Calculated properties

Q: What does DFT-r2SCAN give for Hf2V5Ni3 [P4/mmm, No. 123]?
A: The average volume per atom is 14 Å³/atom.

Q: What does DFT-PBEsol give for CaCdAl8O14 [C2, No. 5]?
A: The average volume per atom is 12 Å³/atom.